Computed values

At the DFT-r2SCAN level, Ca2AgAu6 in P-3m1 shows a states at Fermi level with spin-orbit coupling of 0.48 per eV per atom.
According to DFT-r2SCAN, BaPtSi4 in C2/m has a states at Fermi level with spin-orbit coupling of 0.16 per eV per atom.